DFT results

We ran r²SCAN+rVV10 on C16H13N3O5 in P21 and found that its mean net atomic charge of O from Bader analysis is -0.63 e. We ran r²SCAN on Fe2CoZnN in P4/mmm and found that its mean net atomic charge of Fe from Bader analysis is 0.57 e, its mean net atomic charge of Co from Bader analysis is 0.32 e, its mean net atomic charge of Zn from Bader analysis is 0.02 e and its mean net atomic charge of N from Bader analysis is -1.48 e. We ran r²SCAN on N3Na4Tc in Cc and found that its mean net atomic charge of Na from Bader analysis is 0.84 e, its mean net atomic charge of Tc from Bader analysis is 1.10 e and its mean net atomic charge of N from Bader analysis is -1.48 e. We ran r²SCAN on GaSn2Y3 in Pnma and found that its mean net atomic charge of Y from Bader analysis is 1.51 e, its mean net atomic charge of Ga from Bader analysis is -1.16 e and its mean net atomic charge of Sn from Bader analysis is -1.69 e. When NpOS in P4/nmm is calculated with r²SCAN, the mean net atomic charge of Np from Bader analysis is 2.32 e, the mean net atomic charge of O from Bader analysis is -1.24 e and the mean net atomic charge of S from Bader analysis is -1.07 e. We ran r²SCAN on Ge3Ti2 in Cmce and found that its mean net atomic charge of Ti from Bader analysis is 1.14 e and its mean net atomic charge of Ge from Bader analysis is -0.76 e. When Rh2SbSn in Pmn21 is calculated with r²SCAN, the mean net atomic charge of Rh from Bader analysis is -0.58 e, the mean net atomic charge of Sn from Bader analysis is 0.67 e and the mean net atomic charge of Sb from Bader analysis is 0.48 e. We ran r²SCAN+rVV10 on CrP2RbS6Se in C2 and found that its mean net atomic charge of Rb from Bader analysis is 0.86 e, its mean net atomic charge of Cr from Bader analysis is 1.42 e, its mean net atomic charge of P from Bader analysis is 1.44 e, its mean net atomic charge of Se from Bader analysis is -0.29 e and its mean net atomic charge of S from Bader analysis is -0.81 e.